{"compound": "orthorhombic LAO (LaAlO3)", "space_group": "Imma", "method": "r2SCAN", "vibrational free energy (50 K) [meV/atom]": 69, "vibrational free energy (100 K) [meV/atom]": 68, "vibrational free energy (200 K) [meV/atom]": 60, "vibrational free energy (298 K) [meV/atom]": 45, "vibrational free energy (600 K) [meV/atom]": -36, "vibrational free energy (1000 K) [meV/atom]": -200}
{"compound": "Ba6Y2W3O18", "space_group": "R-3m", "method": "r2SCAN", "vibrational free energy (50 K) [meV/atom]": 55, "vibrational free energy (100 K) [meV/atom]": 52, "vibrational free energy (200 K) [meV/atom]": 39, "vibrational free energy (298 K) [meV/atom]": 16, "vibrational free energy (600 K) [meV/atom]": -90, "vibrational free energy (1000 K) [meV/atom]": -287}
{"compound": "triclinic PdYF5", "space_group": "P-1", "method": "r2SCAN", "vibrational free energy (50 K) [meV/atom]": 46, "vibrational free energy (100 K) [meV/atom]": 43, "vibrational free energy (200 K) [meV/atom]": 26, "vibrational free energy (298 K) [meV/atom]": 1, "vibrational free energy (600 K) [meV/atom]": -117, "vibrational free energy (1000 K) [meV/atom]": -330}
{"compound": "orthorhombic vanadium monoxide (VO)", "space_group": "Pmmn", "method": "r²SCAN+U", "vibrational free energy (50 K) [meV/atom]": 65, "vibrational free energy (100 K) [meV/atom]": 64, "vibrational free energy (200 K) [meV/atom]": 57, "vibrational free energy (298 K) [meV/atom]": 44, "vibrational free energy (600 K) [meV/atom]": -35, "vibrational free energy (1000 K) [meV/atom]": -196}
{"compound": "α-SrGeP2O8", "method": "r2SCAN", "vibrational free energy (50 K) [meV/atom]": 93, "vibrational free energy (100 K) [meV/atom]": 92, "vibrational free energy (200 K) [meV/atom]": 84, "vibrational free energy (298 K) [meV/atom]": 71, "vibrational free energy (600 K) [meV/atom]": -1, "vibrational free energy (1000 K) [meV/atom]": -147}
{"compound": "tetragonal AlSr2O4", "space_group": "I4/mmm", "method": "r2SCAN", "vibrational free energy (50 K) [meV/atom]": 56, "vibrational free energy (100 K) [meV/atom]": 55, "vibrational free energy (200 K) [meV/atom]": 45, "vibrational free energy (298 K) [meV/atom]": 26, "vibrational free energy (600 K) [meV/atom]": -68, "vibrational free energy (1000 K) [meV/atom]": -250}
{"compound": "wurtzite beryllium oxide", "space_group": "P63mc", "method": "r2SCAN", "vibrational free energy (50 K) [meV/atom]": 117, "vibrational free energy (100 K) [meV/atom]": 117, "vibrational free energy (200 K) [meV/atom]": 116, "vibrational free energy (298 K) [meV/atom]": 111, "vibrational free energy (600 K) [meV/atom]": 71, "vibrational free energy (1000 K) [meV/atom]": -31}
{"compound": "alpha-calcium pentafluoroaluminate", "method": "r2SCAN", "vibrational free energy (50 K) [meV/atom]": 60, "vibrational free energy (100 K) [meV/atom]": 58, "vibrational free energy (200 K) [meV/atom]": 48, "vibrational free energy (298 K) [meV/atom]": 30, "vibrational free energy (600 K) [meV/atom]": -62, "vibrational free energy (1000 K) [meV/atom]": -240}